First-principles data

Formula & Space group & Theory & Result \\
\hline
MgZrN$_{2}$ & R$\bar{3}$m, no. 166 & optB88-vdW & unit cell volume (hexagonal axes, 12 atoms) 140.2 Å³ \\
Zr$_{4}$Ga$_{3}$Si$_{5}$ & Cm, no. 8 & r2SCAN & unit cell volume (24 atoms) 415.9 Å³ \\
Mg$_{2}$TiNbO$_{5}$N & Pbca, no. 61 & r2SCAN & unit cell volume (80 atoms) 868.8 Å³ \\
RuAg & P4/mmm & SevenNet-0 (machine-learned potential) & unit cell volume (Z = 1) 31.28 Å³ \\
fcc copper & - & PBEsol & unit cell volume 45.29 Å³; number of atoms in the cell 4; volume per atom 11.32 Å³ \\
Ca3Se2S & Cc & r2SCAN+rVV10 & unit cell volume 801.1 Å³; number of atoms in the cell 24 \\
MnSn$_{2}$Se$_{4}$ & R$\bar{3}$m, no. 166 & r2SCAN+rVV10 & unit cell volume (hexagonal axes) 509.0 Å³; number of atoms in the cell 21 \\
ReSSe & R3m, no. 160 & PBE+D3(BJ) & unit cell volume (hexagonal axes) 160.2 Å³; number of atoms in the cell 9; volume per atom 17.80 Å³ \\
gold & Fm$\bar{3}$m, no. 225 & PBEsol & unit cell volume (4 atoms) 68.01 Å³; volume per atom 17.00 Å³ \\
SrAu$_{2}$Sn$_{2}$ & P2$_{1}$/m, no. 11 & BEEF-vdW & unit cell volume 269.6 Å³; number of atoms in the cell 10 \\
PbAl$_{2}$ZrO$_{6}$ & R32, no. 155 & PBEsol & unit cell volume (hexagonal axes) 312.5 Å³; number of atoms in the cell 30 \\
Tl$_{2}$LiYI$_{6}$ & Fm$\bar{3}$m, no. 225 & PBEsol & unit cell volume 1542 Å³; number of formula units Z 4 \\
La$_{2}$NiSb & Pnma, no. 62 & HSE06 & unit cell volume (16 atoms) 442.6 Å³ \\
MgTaIr$_{2}$ & P4/mmm, no. 123 & PBEsol & unit cell volume (4 atoms) 61.58 Å³; volume per atom 15.40 Å³ \\
Sc3ZrN & R-3m & r2SCAN & unit cell volume (hexagonal axes) 577.2 Å³; number of formula units Z 6; volume per atom 19.24 Å³ \\
C49 hafnium disilicide & - & OFR2 & unit cell volume 192.3 Å³; number of formula units Z 4 \\
La4Au2Zn3Ag3 & Fmm2 & PBEsol & unit cell volume (Z = 4) 1086 Å³ \\
SrGaTaO$_{5}$ & C2/c, no. 15 & r2SCAN & unit cell volume (Z = 4) 436.6 Å³; volume per atom 13.65 Å³ \\
C$_{3}$H$_{3}$BrN$_{2}$O$_{3}$ & P2$_{1}$/m, no. 11 & r2SCAN+D3(BJ) & unit cell volume (24 atoms) 281.9 Å³; volume per atom 11.75 Å³ \\
Ga$_{2}$Al$_{4}$NAs$_{5}$ & P3m1, no. 156 & PBEsol & unit cell volume (Z = 1) 250.3 Å³ \\
scandium niobate & Pc, no. 7 & PBE & unit cell volume 136.5 Å³; number of formula units Z 2 \\
Ti$_{4}$InAlC$_{2}$ & P$\bar{6}$m2, no. 187 & r2SCAN & unit cell volume (8 atoms) 115.4 Å³ \\
Ag$_{2}$ZnO$_{2}$ & P4$_{1}$2$_{1}$2, no. 92 & r2SCAN & unit cell volume 282.8 Å³; number of atoms in the cell 20 \\
Zn$_{4}$SSe$_{3}$ & Cm, no. 8 & r2SCAN & unit cell volume (16 atoms) 350.5 Å³ \\
InGaNAs & R3m, no. 160 & PET-OMat-S (machine-learned potential) & unit cell volume (hexagonal axes, Z = 3) 234.1 Å³; volume per atom 19.51 Å³ \\
InSbSe & P$\bar{3}$m1, no. 164 & r2SCAN+rVV10 & unit cell volume 189.2 Å³; number of formula units Z 2 \\
YSc$_{6}$InN$_{8}$ & C2/m, no. 12 & r2SCAN & unit cell volume 385.7 Å³; number of formula units Z 2 \\
HfGeSi$_{4}$O$_{12}$ & C2, no. 5 & MACE-MPA-0+D3(BJ) (machine-learned potential) & unit cell volume 502.8 Å³; number of atoms in the cell 36; volume per atom 13.97 Å³ \\
NbRu$_{4}$Al$_{3}$ & Cmmm, no. 65 & PBEsol & unit cell volume 220.2 Å³; number of formula units Z 2 \\
Zn$_{2}$HfSiO$_{6}$ & R3, no. 146 & HISS & unit cell volume (hexagonal axes) 295.0 Å³; number of formula units Z 3 \\
Na$_{2}$MnPt$_{9}$Si$_{5}$ & C2, no. 5 & r2SCAN & unit cell volume 609.6 Å³; number of atoms in the cell 34; volume per atom 17.93 Å³ \\
AgGaP$_{2}$Se$_{5}$S & P1, no. 1 & HSE06+D3 & unit cell volume 235.9 Å³; number of formula units Z 1; volume per atom 23.59 Å³ \\